According to DFT (r2SCAN), Ba5Nd6O5(BO3)6 in R3m has a cell volume V (hexagonal axes, Z = 3) of 1760 Å³.
According to hybrid DFT (HSE06), CdHg2ZnTe4 in Amm2, No. 38 has a cell volume V (16 atoms) of 539.0 Å³ and a volume per atom of 33.69 Å³.
According to DFT (r2SCAN), YCu3Al4O12 in Im-3, No. 204 has a cell volume V (40 atoms) of 359.2 Å³.
According to hybrid DFT (HSE06), Zr4PdAu in Cmmm, No. 65 has a cell volume V of 246.9 Å³ and a number of atoms in the cell of 12.
According to DFT-PBEsol, CoPd5 in Cmmm has a cell volume V (Z = 2) of 168.2 Å³.
According to DFT-PBE, Zn2SeTe in P3m1, No. 156 has a cell volume V of 318.7 Å³, a number of formula units Z of 3 and a volume per atom of 26.56 Å³.
According to PET-OMAD-S (machine-learned potential), Sn3SiGe in R3m, No. 160 has a cell volume V (hexagonal axes) of 870.8 Å³, a number of atoms in the cell of 30 and a volume per atom of 29.03 Å³.
According to DFT (r2SCAN), MgNi3B2 in P6222 has a cell volume V (Z = 3) of 176.4 Å³.
According to r2SCAN+rVV10, USbSe in P4/nmm, No. 129 has a cell volume V (6 atoms) of 155.5 Å³.
At the rev-vdW-DF2 level, As2STe2 in R-3m shows a cell volume V (hexagonal axes, 15 atoms) of 384.2 Å³.
At the DFT (r2SCAN) level, HgAsP in R3m, No. 160 shows a cell volume V (hexagonal axes) of 234.9 Å³ and a number of formula units Z of 3.
According to r2SCAN+SOC, TaNbV3 in Cm, No. 8 has a cell volume V (Z = 2) of 152.5 Å³.
According to HSEsol, theta-Fe4Al13 in C2/m has a cell volume V (102 atoms) of 1461 Å³ and a volume per atom of 14.32 Å³.
At the PET-OMAD-S (machine-learned potential) level, Ca2Rh in Fm-3m, No. 225 shows a cell volume V of 315.0 Å³, a number of atoms in the cell of 12 and a volume per atom of 26.25 Å³.
At the r2SCAN+rVV10 level, BiSc3S6 in P21/m, No. 11 shows a cell volume V (Z = 2) of 415.0 Å³ and a volume per atom of 20.75 Å³.
According to DFT-PBEsol, osmium disilicide (OsSi2) in C2/m, No. 12 has a cell volume V (Z = 4) of 168.0 Å³.
According to vdW-DF-cx, berthierite (FeSb2S4) has a cell volume V (28 atoms) of 536.5 Å³ and a volume per atom of 19.16 Å³.
At the DFT (r2SCAN) level, Sn3W2O9 in P21/c shows a cell volume V of 1075 Å³ and a number of formula units Z of 4.
At the rVV10 level, Sr2Bi2O5 in Pnma, No. 62 shows a cell volume V of 695.9 Å³ and a number of formula units Z of 4.
According to DFT-PBE, Ga8P7Sb in Cm, No. 8 has a cell volume V (32 atoms) of 699.7 Å³.
According to DFT (r2SCAN), 10H-carborundum in P3m1, No. 156 has a cell volume V (Z = 10) of 206.5 Å³.
At the DFT-PBEsol level, Sn2Se in P63/mmc, No. 194 shows a cell volume V of 153.4 Å³ and a number of formula units Z of 2.
According to B3PW91, LuNbAl4 in F-43m, No. 216 has a cell volume V of 415.9 Å³ and a number of atoms in the cell of 24.
At the hybrid DFT (HSE06) level, ZrTiVO in Immm, No. 71 shows a cell volume V of 220.4 Å³ and a number of atoms in the cell of 16.